Ca2IrGa3 (space group P63/mmc) | r2SCAN | volume of the unit cell 226.2 Å³ | number of atoms in the cell 12